compound, space group, theory, result
Tl2TcOF5, Fmm2, r2SCAN+rVV10, Tc magnetic moment 0.93 μB; O magnetic moment 0.07 μB
triclinic TlFePaO5, P-1, HSE, largest absolute integrated magnetization in any Fe atomic sphere 3.78 μB; largest absolute integrated magnetization in any Tl atomic sphere 0.17 μB; largest absolute integrated magnetization in any O atomic sphere 0.14 μB
trigonal NiIrGa, P3m1, r²SCAN, μ0M 0.15 T; DOS spin polarization at EF -55 %
Cu5Mn2O2(PO4)4, C2, r2SCAN+U, energy above the convex hull 0.0 meV atom⁻¹; density 4.27 g cm⁻³
AuSiNS, P21/c, r2SCAN+rVV10, magnetic moment per atom 0.0 μB/atom
monoclinic Ra2MgCaSe4, P2/m, r²SCAN, hole effective mass mh* harmonically averaged over directions 0.412 m_e
triclinic C10H13N2O7Re, P-1, r2SCAN+rVV10, energy above the convex hull 136 meV atom⁻¹; cohesive energy Ec 4.96 eV/atom; density 2.45 g cm⁻³; formation enthalpy with spin-orbit coupling -0.563 eV/atom
monoclinic AgW2O2Br6, Cm, HSE, largest absolute integrated magnetization in any W atomic sphere 0.65 μB; largest absolute integrated magnetization in any O atomic sphere 0.10 μB